Calculated properties

At the r²SCAN+U+rVV10 level, Br3KTi (space group P1) shows an effective density of states in the valence band at 300 K of 1.2e+21 cm^-3, a valence-band separation E_v1 − E_v2 within the VBM spin channel of 0.00 eV and an absolute energy difference between the majority- and minority-spin VBMs of 0.00 eV.
At the r2SCAN level, O4SrYb2 (space group Pnma) shows an effective density of states in the valence band at 300 K of 8.3e+19 cm^-3, a valence-band separation E_v1 − E_v2 within the VBM spin channel of 0.00 eV and an absolute energy difference between the majority- and minority-spin VBMs of 0.51 eV.
At the r²SCAN+U level, cryolite-type CrF6Na3 shows an effective density of states in the valence band at 300 K of 1.3e+21 cm^-3, a valence-band separation E_v1 − E_v2 within the VBM spin channel of 0.00 eV and an absolute energy difference between the majority- and minority-spin VBMs of 2.37 eV.
According to r²SCAN+U, FeO6PdTe (space group P4_2nm) has an effective density of states in the valence band at 300 K of 3.2e+20 cm^-3, a valence-band separation E_v1 − E_v2 within the VBM spin channel of 0.05 eV and an absolute energy difference between the majority- and minority-spin VBMs of 1.02 eV.